DFT results

- ZrSiSe4 [I41/a]: HSE06 conventional cell volume (Z = 4) 525.4 Å³